Calculated properties

Task: estimate the PBEsol result for Co2PtSi6 (space group P-3m1, no. 164).
Answer: cell volume 122.9 Å³ and number of atoms in the cell 9

Q: What does HSE06 give for AgAlSe4Zn2 (space group I-42m, no. 121)?
A: The unit cell volume (16 atoms) is 383.2 Å³.

Task: estimate the r2SCAN+rVV10 result for GeS4 (space group P1).
Answer: volume of the unit cell (Z = 8) 1074 Å³

Q: What does r2SCAN give for Cr2GeN (space group P63/mmc)?
A: The cell volume V (Z = 2) is 94.77 Å³ and the volume per atom is 11.85 Å³.

Q: What does LDA give for BInN3Sc (space group P3m1, no. 156)?
A: The unit cell volume is 57.34 Å³ and the number of atoms in the cell is 6.

Q: What does r2SCAN+rVV10 give for SbTe4Ti (space group P-3, no. 147)?
A: The unit cell volume is 2253 Å³ and the number of atoms in the cell is 72.

Q: What does AM05 give for GaLaNi (space group P-6m2, no. 187)?
A: The unit-cell volume is 61.53 Å³, the number of formula units Z is 1 and the volume per atom is 20.51 Å³.

Q: What does BEEF-vdW give for Ag13In3 (space group Amm2, no. 38)?
A: The volume of the conventional unit cell is 624.2 Å³ and the number of atoms in the cell is 32.

Task: estimate the HISS result for FeGa12Ru3 (space group Amm2, no. 38).
Answer: unit-cell volume 534.9 Å³ and number of atoms in the cell 32

Task: estimate the MACE-MPA-0 (machine-learned potential) result for Te (space group Pmma, no. 51) (remark: doubtful).
Answer: unit cell volume 130.5 Å³, number of atoms in the cell 4 and volume per atom 32.62 Å³

Task: estimate the r2SCANh result for CuIn16O32Zn7 (space group P-43m, no. 215).
Answer: volume of the unit cell (Z = 1) 705.0 Å³

Q: What does PBEsol give for HfAg5 (space group P4/mmm)?
A: The volume of the unit cell (Z = 1) is 104.0 Å³.

Q: What does PBE give for Pt2Ti (space group Cmmm, no. 65)?
A: The volume of the unit cell (Z = 4) is 185.9 Å³.

Q: What does PBEsol give for Ta2V (space group P4/mmm)?
A: The volume of the conventional unit cell is 96.97 Å³ and the number of formula units Z is 2.

Q: What does r2SCAN give for Sc4AsS3 (space group I4/mmm)?
A: The unit cell volume is 295.4 Å³ and the number of formula units Z is 2.

Q: What does LDA give for AsGaMo (space group I4mm, no. 107)?
A: The unit cell volume is 87.79 Å³, the number of atoms in the cell is 6 and the volume per atom is 14.63 Å³.